Task: estimate the r2SCAN meta-GGA result for omega-Ta [P6/mmm].
Answer: volume of the conventional unit cell (3 atoms) 55.54 Å³ and volume per atom 18.51 Å³

Q: What does DFT-LDA give for Cu2O [Fm-3m]?
A: The volume of the conventional unit cell (Z = 4) is 125.3 Å³.

Task: estimate the GGA-PBE result for AgPt [P-3m1].
Answer: volume of the conventional unit cell (Z = 2) 65.88 Å³

Task: estimate the PBE+U result for B2Li2Ni2O7 [P-31c].
Answer: volume of the conventional unit cell (26 atoms) 291.7 Å³ and volume per atom 11.22 Å³

Q: What does r2SCAN+U give for Mn3HF5 [Cmmm]?
A: The volume of the conventional unit cell is 458.3 Å³ and the number of formula units Z is 4.

Task: estimate the r2SCAN+U result for BeNiO4Pd [Imma].
Answer: volume of the conventional unit cell (28 atoms) 260.7 Å³

Task: estimate the GGA-PBE result for BaAlSi [P-6m2].
Answer: volume of the conventional unit cell 83.84 Å³ and number of atoms in the cell 3

Task: estimate the PET-OMat-S (machine-learned potential) result for Al2N5Ti3 [C2/m].
Answer: volume of the conventional unit cell (Z = 2) 184.2 Å³

Q: What does r2SCAN meta-GGA give for LiNbO8Ta2 [Cmmm]?
A: The volume of the conventional unit cell (48 atoms) is 600.5 Å³.

Q: What does PET-OMat-S (machine-learned potential) give for CuScSe2SnTe [Cmcm]?
A: The volume of the conventional unit cell is 583.4 Å³ and the number of atoms in the cell is 24.

Task: estimate the rev-vdW-DF2 result for Au [Fm-3m].
Answer: volume of the conventional unit cell 70.18 Å³ and number of atoms in the cell 4

Task: estimate the MACE-MPA-0 (machine-learned potential) result for Co2B [I4/mcm].
Answer: volume of the conventional unit cell (Z = 4) 103.5 Å³

Task: estimate the PET-OMat-S (machine-learned potential) result for Fe3Ni2Pt4 [Imm2].
Answer: volume of the conventional unit cell (Z = 2) 243.6 Å³ and volume per atom 13.53 Å³

Q: What does r2SCAN meta-GGA give for AgF4Li3Pb4Te4 [I-42m]?
A: The volume of the conventional unit cell is 709.9 Å³ and the number of atoms in the cell is 32.

Task: estimate the r2SCAN meta-GGA result for Mg2Al2O5 [Pbam].
Answer: volume of the conventional unit cell (Z = 4) 319.0 Å³

Q: What does DFT-LDA give for HfSi [Cmmm]?
A: The volume of the conventional unit cell (Z = 2) is 66.52 Å³ and the volume per atom is 16.63 Å³.